{"formula": "α-quartz SiO2", "case": "complex formed by aluminum on the silicon site and fluorine in an interstitial position (Al_{Si}–F_{i})", "xc": "hybrid DFT (HSE06)", "remark": "Al_Si–F_i can rearrange into a lower defect; F_i(+1) can rearrange into a lower defect; F_i can rearrange into a lower defect", "binding energy of the complex (> 0 is attractive) for p-type limit, EF = Ev [eV]": 0.58}
{"formula": "monoclinic ZrO2", "case": "complex formed by gallium on the zirconium site and germanium on the zirconium site (Ga_{Zr}–Ge_{Zr})", "xc": "hybrid DFT (HSE06)", "remark": "a level of Ga_Zr–Ge_Zr may be missing", "binding energy of the complex (> 0 is attractive) for EF = Ev + Eg/2 [eV]": 0.34, "binding energy of the complex (> 0 is attractive) for neutral defects [eV]": 0.43}
{"formula": "ferroelectric orthorhombic HfO2", "case": "complex formed by lanthanum on the hafnium site and a vacant oxygen site (La_{Hf}–Va_{O})", "xc": "hybrid DFT (HSE06)", "binding energy of the complex (> 0 is attractive) for (La_{Hf}-Va_{O}) (q = +2) from La_{Hf} (q = 0) + Va_{O} (q = +2) [eV]": 0.96, "binding energy of the complex (> 0 is attractive) for (La_{Hf}-Va_{O}) (q = +1) from La_{Hf} (q = -1) + Va_{O} (q = +2) [eV]": 1.31, "binding energy of the complex (> 0 is attractive) for (La_{Hf}-Va_{O}) (q = 0) from La_{Hf} (q = -1) + Va_{O} (q = +1) [eV]": 1.09, "binding energy of the complex (> 0 is attractive) for (La_{Hf}-Va_{O}) (q = -1) from La_{Hf} (q = -1) + Va_{O} (q = 0) [eV]": 0.36}
{"formula": "diamond cubic Si", "sg": "Fd-3m", "case": "N on Si's site next to interstitial Ni", "xc": "hybrid DFT (HSE06)", "remark": "the host may rearrange around N_Si–Ni_i(-1)", "binding energy of the complex (> 0 is attractive) for (N_{Si}-Ni_{i}) (q = -1) from N_{Si} (q = -1) + Ni_{i} (q = 0) [eV]": 0.90}